{"compound": "orthorhombic Sc3CoPd", "space_group": "Fmmm", "method": "DFT-r2SCAN", "mean Bader charge (Sc) [e]": 1.38, "mean Bader charge (Co) [e]": -2.26, "mean Bader charge (Pd) [e]": -1.87}
{"compound": "orthorhombic BiMg2MnO6", "space_group": "Cmcm", "method": "r2SCAN+U", "distance to the next valence band of its spin [eV]": 0.05}
{"compound": "L12 TiPd3", "system": "-2.4% biaxial strain parallel to (111)", "method": "DFT-PBEsol", "lowest optical phonon at the zone centre (negative if imaginary) [cm⁻¹]": 142.4}
{"compound": "CaPdPtSi2", "space_group": "I-4m2", "method": "DFT-r2SCAN", "permittivity at 633 nm (ε1)": -8.5, "permittivity at 633 nm (ε2)": 12}
{"compound": "Fr2NpO2Br4", "space_group": "P21/c", "method": "r2SCAN+U", "field gradient Vzz (Fr) [×10²¹ V/m²]": 3.32, "field gradient's asymmetry (Fr)": 0.49, "field gradient Vzz (O) [×10²¹ V/m²]": 1.95, "field gradient's asymmetry (O)": 0.25, "quadrupole coupling size (O) [MHz]": 1.21, "highest NQR line (O) [MHz]": 0.357}
{"compound": "trigonal Sr3Fe2ZrO9", "space_group": "P-3m1", "method": "r2SCAN+U", "remark": "has imaginary modes", "most imaginary phonon frequency [cm-1]": -86}
{"compound": "TbFe2Al10", "space_group": "Cmcm", "method": "DFT-r2SCAN", "remark": "metallic, and in good metals electrons carry most of the heat", "bulk over shear modulus": 1.34, "longitudinal sound speed [km/s]": 6.75, "transverse sound speed [km/s]": 4.12, "mean sound speed [km/s]": 4.55, "Debye temperature [K]": 545, "minimum lattice thermal conductivity [W/(m K)]": 1.3}
{"compound": "tetragonal ordered Ga0.8Al0.2P0.8As0.2", "space_group": "I-4m2", "method": "DFT-HSE06", "remark": "without LO-TO splitting", "highest zone-center phonon frequency [cm⁻¹]": 460}